With r2SCAN+rVV10, we obtain for trigonal Ba2EuTe3 (P-3m1) a sizes of spin moments (with spin-orbit coupling, Eu) of 6.87 μB and a net spin moment (with spin-orbit coupling) of 6.98 μB per formula unit.

Calculations on HfO2-TiO2-Ta2O5-ZrO2 glass (molar ratio 58.2:20.9:9.9:11) with r2SCAN+rVV10 (remark: a learned potential made the glass) yield a harmonic heat capacity (100 K) of 0.132 J/(g K), a harmonic heat capacity (150 K) of 0.198 J/(g K), a harmonic heat capacity (200 K) of 0.251 J/(g K), a harmonic heat capacity (250 K) of 0.291 J/(g K), a harmonic heat capacity (300 K) of 0.320 J/(g K) and a harmonic heat capacity (400 K) of 0.359 J/(g K).